[r2SCAN] SnTa₂TeO₁₀ (space group No. 1): theoretical density = 7.68 g/cm^3, energy relative to the most stable decomposition products = 32 meV per atom, cohesive energy (E_coh) = 5.71 eV/atom
[r2SCAN] NaPmS2 (space group R-3m): average electron effective mass = 0.55 m0
[r2SCAN] ordered Ba₀.₂₅Sr₀.₇₅Ag (space group No. 229): zz component of the Ba electric-field-gradient tensor in its principal axis system = 0.00 ×10²¹ V/m², zz component of the Sr electric-field-gradient tensor in its principal axis system = 1.60 ×10²¹ V/m², asymmetry parameter of the electric field gradient at Sr = 0.00, size of the Sr NMR quadrupolar coupling C_Q = 11.8 MHz, position of the highest-frequency peak in the strontium NQR spectrum = 1.97 MHz, zz component of the Ag electric-field-gradient tensor in its principal axis system = 3.50 ×10²¹ V/m²
[r2SCAN] LaCoCuAl5 (space group Imm2) (remark: metallic, and in good metals electrons carry most of the heat): K/μ = 1.53, longitudinal acoustic velocity = 6.18 km/s, sound velocity v_T (shear mode) = 3.65 km/s, Debye-averaged speed of sound = 4.04 km/s, T_Debye = 466 K, minimum phonon thermal conductivity = 1.1 W/mK
[r2SCAN+rVV10 with HSE06 band edges] F-43m BeTe(110) on P21/c La2Si2O7(011): valence band step from La₂Si₂O₇ to BeTe = 1.71 eV, conduction band step from La₂Si₂O₇ to BeTe = -2.85 eV
[r2SCAN+rVV10] C₄H₇ON (space group No. 2): specific heat c_v at 298 K = 1.20 kJ/(kg K)
[r2SCAN, against HSE06's band edges] thallium pyrovanadate (Tl₄V₂O₇) (space group No. 164), O interstitial (Oᵢ): donor transition level below the conduction band minimum = 2.77 eV, E_A − E_V = 1.22 eV, min(E_T − E_V, E_C − E_T) for the deepest defect level = 1.22 eV
[r2SCAN] NaH₂PO₄·2H₂O (space group No. 19): Fröhlich α (electrons) = 2.92, binding energy of the electron polaron = 224 meV, m*_pol (electron) = 0.98 m0, mean LO phonon frequency ω_LO = 74 meV